Computed values

When WVC₂ [P3̄m1] is calculated with revPBE, the unit cell volume is 40.68 Å³ and the number of atoms in the cell is 4.

When Y₃Al₂ [P4/mbm] is calculated with DFT (PBEsol), the unit cell volume is 255.4 Å³ and the number of atoms in the cell is 10.

When α-RbC₂N₃ is calculated with DFT (PBEsol), the unit cell volume (Z = 4) is 422.4 Å³ and the volume per atom is 17.60 Å³.

When LiIn₃Mn₄Sn₄ [I4mm] is calculated with DFT (r2SCAN), the unit cell volume is 519.9 Å³ and the number of formula units Z is 2.

We ran DFT (r2SCAN) on Pd₁₂InSb₃ [P4/mmm] and found that its unit cell volume is 258.7 Å³, its number of formula units Z is 1 and its volume per atom is 16.17 Å³.

We ran vdW-DF-C09 on BaHfP₂ [R3̄m] and found that its unit cell volume (hexagonal axes, 12 atoms) is 285.8 Å³ and its volume per atom is 23.82 Å³.

When Ti₂Cu₃ [C2/m] is calculated with DFT (r2SCAN), the unit cell volume is 136.4 Å³ and the number of atoms in the cell is 10.

We ran DFT (r2SCAN) on BaRh(PO₄)₂ [C2/m] and found that its unit cell volume is 324.5 Å³, its number of formula units Z is 2 and its volume per atom is 13.52 Å³.

We ran DFT (PBEsol) on Cd₂Re₂O₇ [Fd3̄m] and found that its unit cell volume (Z = 8) is 1082 Å³ and its volume per atom is 12.30 Å³.

When ZnSnS₂ [P3m1] is calculated with r2SCAN+rVV10, the unit cell volume is 91.20 Å³ and the number of atoms in the cell is 4.

When TiSiSe [P4/nmm] is calculated with PET-OMAD-S (machine-learned potential), the unit cell volume (6 atoms) is 94.30 Å³.

When Si₃BN₅ [R3̄] is calculated with r2SCAN+rVV10, the unit cell volume (hexagonal axes) is 1625 Å³ and the number of formula units Z is 18.

We ran r2SCAN+rVV10 on CsMnFeTe3 [C2221] and found that its unit cell volume is 781.4 Å³ and its number of formula units Z is 4.

When Pd₂SeO [Fmmm] is calculated with DFT (PBEsol), the unit cell volume (32 atoms) is 522.8 Å³.

We ran HSEsol on Li₂BeCl₄ [I4̄2m] and found that its unit cell volume (14 atoms) is 317.0 Å³.

We ran DFT (r2SCAN) on ZrNiSn [P6₃mc] and found that its unit cell volume (Z = 2) is 110.9 Å³.

When NiGeF₆ [R3̄] is calculated with r2SCAN+U, the unit cell volume (hexagonal axes) is 276.0 Å³ and the number of formula units Z is 3.

When Zr₂TiGa₂ [P4/mbm] is calculated with DFT (r2SCAN), the unit cell volume is 190.1 Å³ and the number of formula units Z is 2.

When BiSbSe₃ [Cm] is calculated with DFT-LDA, the unit cell volume is 523.7 Å³ and the number of atoms in the cell is 20.

When hexagonal LiZnSb [P6₃mc] is calculated with DFT (r2SCAN), the unit cell volume is 121.3 Å³ and the number of atoms in the cell is 6.

We ran PET-MAD-S 1.6 (machine-learned potential) on MgZn₄S₅ [R3m] and found that its unit cell volume (hexagonal axes) is 604.9 Å³, its number of formula units Z is 3 and its volume per atom is 20.16 Å³.

When MoRu [Pm-3m] is calculated with MS0, the unit cell volume (2 atoms) is 29.66 Å³.

When Zn₂SSe [P4/nmm] is calculated with PET-MAD-S 1.6 (machine-learned potential), the unit cell volume is 140.2 Å³ and the number of formula units Z is 2.

We ran PET-OMat-S (machine-learned potential) on Ta₃IrO₈ [P2/m] and found that its unit cell volume (Z = 1) is 142.3 Å³.